Compound	Space group	Functional	Remark	Result
antiperovskite AlTi₃C	-	N12	-	cell volume 70.52 Å³; number of formula units Z 1; volume per atom 14.10 Å³
Sn3Ge2Si3	P3m1	PET-OMat-S (machine-learned potential)	-	unit cell volume 214.3 Å³; number of formula units Z 1
cubic CdSrSi	F-43m	r2SCAN+rVV10	-	unit cell volume (12 atoms) 328.7 Å³
TeOF2	P21	r2SCAN meta-GGA	-	unit cell volume (16 atoms) 245.6 Å³
La2GaTe	P4/mmm	DFT-LDA	-	unit cell volume (4 atoms) 122.1 Å³
rhombohedral Au₃Ba₂	R-3m	DFT (PBEsol)	-	conventional cell volume (hexagonal axes, Z = 3) 455.5 Å³; volume per atom 30.36 Å³
monoclinic AuTeI	P2₁/c	RPBE	it relaxed far from the starting structure	conventional cell volume (Z = 4) 559.1 Å³; volume per atom 46.59 Å³
wurtzite CdSe	P63mc	bond-order (force field)	-	unit-cell volume (4 atoms) 110.5 Å³